C<sub>6</sub>H<sub>8</sub>MnN<sub>10</sub>O<sub>2</sub> (Aea2, orthorhombic); r2SCAN+rVV10; bulk interlayer spacing: 6.04 Å; closest interlayer contact distance: 2.09 Å
MnTa<sub>2</sub>Te<sub>6</sub> (C2/m, monoclinic); r2SCAN+rVV10; bulk interlayer spacing: 6.53 Å; closest interlayer contact distance: 3.72 Å